## Ag3InAl (space group P21/c)
DFT (r2SCAN) results
E_form: 0.0 eV atom⁻¹

## Co3B2 (space group Imma)
DFT-PBEsol results
E_form: -0.1 eV atom⁻¹

## C14H12N2S4 (space group P-1)
rVV10 results
E_form: 0.0 eV atom⁻¹

## FeAl2 (space group Fddd)
DFT-PBEsol results
E_form: -0.4 eV atom⁻¹
observed: FeAl2 (P-1): formation enthalpy -81.46 kJ/mol (298 K)

## SrMg5Ge2 (space group Immm)
DFT (r2SCAN) results
E_form: -0.3 eV atom⁻¹

## L21 MgNi2Sn
DFT (r2SCAN) results
E_form: -0.2 eV atom⁻¹

## Mn4Ga3Ge (space group P4/mmm)
DFT (r2SCAN) results
E_form: -0.2 eV atom⁻¹

## CdHg2Zn2O5 (space group R3m)
r2SCAN+rVV10 results
remark: doubtful: it includes the strain energy of another functional's geometry
E_form: -1.0 eV atom⁻¹

## YbAg2Sn (space group Fm-3m)
DFT (r2SCAN) results
E_form: -0.4 eV atom⁻¹

## Cr4Fe (space group C2/m)
DFT-PBEsol results
E_form: 0.1 eV atom⁻¹

## YCr2Fe2 (space group I4/mmm)
DFT (r2SCAN) results
E_form: 0.3 eV atom⁻¹

## WIr2Co (space group Ama2)
hybrid DFT (HSE06) results
E_form: -0.1 eV atom⁻¹